Calculated properties

r2SCAN meta-GGA predicts that orthorhombic La$_{3}$Au$_{4}$Zn$_{4}$ [#71] has a small-sphere absorption in water over the 400–700 nm range of 21 μm²/μm³ and a small-sphere absorption in water over the 700–1350 nm range of 5.0 μm²/μm³.
r2SCAN meta-GGA predicts that Sr2Pd4Zn3Sn [P-4m2] has a small-sphere absorption in water over the 400–700 nm range of 30 μm²/μm³ and a small-sphere absorption in water over the 700–1350 nm range of 4.5 μm²/μm³.